## monoclinic Ba₃CuIn (C2/m)
DFT-r2SCAN results
number of interstitial electrons per formula unit: 0.09

## orthorhombic CPY₃ (Cmcm)
DFT-r2SCAN results
number of interstitial electrons per formula unit: 0.11

## cubic CoMgSc₄ (F4̄3m)
DFT-r2SCAN results
number of interstitial electrons per formula unit: 0.52

## hexagonal AgMg₆Sc (P6̄m2)
DFT-r2SCAN results
number of interstitial electrons per formula unit: 0.90

## Mg14GaSb (P-6m2)
DFT-r2SCAN results
number of interstitial electrons per formula unit: 7.83

## rhombohedral CoLa₆PdPt₂ (R3)
DFT-r2SCAN results
number of interstitial electrons per formula unit: 0.05

## orthorhombic C₂OSc₆ (Pnnm)
DFT-r2SCAN results
number of interstitial electrons per formula unit: 0.51

## rhombohedral N₅Sc₈ (R3̄m)
DFT-r2SCAN results
number of interstitial electrons per formula unit: 2.00